DFT results

Q: What does PBE+U give for Na5NiF8 in C2/m?
A: The unit cell volume (Z = 2) is 409.4 Å³.

Task: estimate the PBE+D3(BJ) result for MnBi₂Te₄ in R3̄m (remark: not the ground state).
Answer: unit cell volume (hexagonal axes) 641.2 Å³ and number of formula units Z 3

Q: What does r²SCAN+rVV10 give for 2H-vanadium diselenide in P6₃/mmc?
A: The unit cell volume (6 atoms) is 124.1 Å³.

Task: estimate the HSEsol result for TaTiMoPt in I4/mmm.
Answer: unit cell volume (16 atoms) 251.7 Å³ and volume per atom 15.73 Å³

Q: What does r²SCAN+rVV10 give for SrBi₂O₄ in C2/m?
A: The unit cell volume (28 atoms) is 498.7 Å³.

Task: estimate the r²SCAN+U result for Ba₈Fe₈O₂₁ in P1.
Answer: unit cell volume 532.1 Å³ and number of formula units Z 1

Task: estimate the HSE06 result for SnAs₂ in Pbam.
Answer: unit cell volume (Z = 8) 685.9 Å³

Q: What does PET-OMat-S+D3(BJ) (machine-learned potential) give for Bi₂Sb₄S₃Te₆ in Cm?
A: The unit cell volume is 892.5 Å³ and the number of atoms in the cell is 30.

Task: estimate the r²SCAN+D3 result for B2 YAu in Pm3̄m.
Answer: unit cell volume (Z = 1) 45.30 Å³

Q: What does LDA give for ScAl₃C₃ in P6₃/mmc?
A: The unit cell volume is 158.0 Å³, the number of atoms in the cell is 14 and the volume per atom is 11.28 Å³.

Q: What does r2SCAN give for Th2SiO6 in C2/c?
A: The unit cell volume (36 atoms) is 461.5 Å³ and the volume per atom is 12.82 Å³.

Task: estimate the HSE06 result for MgTi₃O₆ in R3̄.
Answer: unit cell volume (hexagonal axes) 321.9 Å³ and number of formula units Z 3

Task: estimate the r2SCAN result for La₃RhGa₂ in Pnma.
Answer: unit cell volume (24 atoms) 656.4 Å³ and volume per atom 27.35 Å³

Task: estimate the r2SCAN result for CoNiBeSi in P4/nmm.
Answer: unit cell volume (Z = 2) 77.20 Å³

Task: estimate the r2SCAN result for Ba₂Zn₂OSe₂F₂ in I4/mmm.
Answer: unit cell volume (18 atoms) 346.9 Å³ and volume per atom 19.27 Å³

Task: estimate the SevenNet-l3i5 (machine-learned potential) result for CdAlTlTe₄ in I4̄.
Answer: unit cell volume 500.0 Å³ and number of formula units Z 2

Q: What does PET-OMat-S+D3(BJ) (machine-learned potential) give for In₂Ga₂P₃As in R3m?
A: The unit cell volume (hexagonal axes) is 565.2 Å³ and the number of formula units Z is 3.

Q: What does PBEsol0 give for CdHg6Te7 in R3m?
A: The unit cell volume (hexagonal axes, 42 atoms) is 1420 Å³.

Q: What does HSE06 give for AgLi₂IrH₆ in P3̄m1?
A: The unit cell volume (10 atoms) is 107.7 Å³.

Q: What does revPBE give for delta-TaN in Fm-3m?
A: The unit cell volume is 87.05 Å³ and the number of formula units Z is 4.

Task: estimate the LDA result for PbSnSeS in Pmm2.
Answer: unit cell volume 200.8 Å³ and number of atoms in the cell 8

Task: estimate the PBE result for RbLi₂H₃ in P3̄m1.
Answer: unit cell volume (6 atoms) 80.94 Å³

Q: What does PBEsol give for MnFePtPd in Pmmm?
A: The unit cell volume (4 atoms) is 54.02 Å³ and the volume per atom is 13.51 Å³.

Q: What does PET-OMat-S (machine-learned potential) give for CrNiIrPt in Pmmm?
A: The unit cell volume (4 atoms) is 53.56 Å³.

Q: What does PBE0 give for neodymium(III) arsenate in P2₁/c?
A: The unit cell volume (24 atoms) is 319.7 Å³ and the volume per atom is 13.32 Å³.

Task: estimate the r²SCAN+rVV10 result for Tl2PuBr6 in P-31m.
Answer: unit cell volume 344.7 Å³ and number of atoms in the cell 9

Task: estimate the SevenNet-l3i5 (machine-learned potential) result for Co₉Se₈ in Fm3̄m.
Answer: unit cell volume (68 atoms) 1104 Å³ and volume per atom 16.23 Å³

Task: estimate the r2SCAN result for V₂Pd₃Pt in Pmm2.
Answer: unit cell volume 86.64 Å³, number of atoms in the cell 6 and volume per atom 14.44 Å³

Q: What does rev-vdW-DF2 give for COS in R3m?
A: The unit cell volume (hexagonal axes) is 185.4 Å³ and the number of atoms in the cell is 9.

Task: estimate the PBE result for tungsten mononitride in P6₃/mmc.
Answer: unit cell volume 82.03 Å³ and number of atoms in the cell 8

Q: What does r2SCAN give for V₅Mo₂ in R3̄m?
A: The unit cell volume (hexagonal axes, Z = 3) is 291.3 Å³.

Q: What does r2SCAN give for LuRuZn₄ in F4̄3m?
A: The unit cell volume is 357.6 Å³, the number of formula units Z is 4 and the volume per atom is 14.90 Å³.